Na₂YSbO₄ (P2/m) by WC -> conventional cell volume (8 atoms) 112.6 Å³
Dy₃Ni₇B₂ (P6₃/mmc) by DFT-r2SCAN -> conventional cell volume 311.0 Å³, number of atoms in the cell 24
Pb₄SiIBr₃ (P4̄3m) by PET-OMat-S (machine-learned potential) -> conventional cell volume 382.4 Å³, number of formula units Z 1
rutile RuO₂ by SevenNet-0 (machine-learned potential) -> conventional cell volume 64.81 Å³, number of atoms in the cell 6